First-principles data

According to r2SCAN, a (100)-oriented surface of Ti₃Al (space group Pmmn) (film thickness 9.2 Å) has a surface energy of 2.1 J/m2.

At the r2SCAN level, a (001)-oriented surface of Pb₂B₂O₅ (space group P1) shows a surface energy of 0.6 J/m2.

At the r2SCAN level, a (110)-oriented surface of bct Sn (space group I4/mmm) shows a surface energy of 0.4 J/m2. Experiment gives Sn (I41/amd) a mean surface energy of 0.685 J/m² (in Sn vapour, wire stretching).

According to r2SCAN+rVV10, a (111)-oriented surface of BiOS (space group Cmce) has a surface energy of 0.6 J/m2.

At the r2SCAN level, a (511)-oriented surface of Ba₂Ag₂ZnO₂Se₂ (space group Cmce) shows a surface energy of 0.5 J/m2.

According to r2SCAN+rVV10, a (11-20)-oriented surface of SiPF₇ (space group R3m) has a surface energy of 0.1 J/m2.

According to vdW-DF-cx, a (11-20)-oriented surface of TiNiAl₂ (space group P3m1) (film thickness 5.6 Å) (remark: doubtful: it includes the strain energy of another functional's geometry) has a surface energy of 1.7 J/m2.

At the r2SCAN level, the (311) surface of Sc6Tl2O (space group Fm-3m) shows a surface energy of 1.3 J/m2.

At the r2SCAN level, a (101)-oriented surface of MnAl₃ (space group I4/mmm) (terminated by half a plane of Al, with Al and Mn beneath) shows a surface energy of 1.3 J/m2.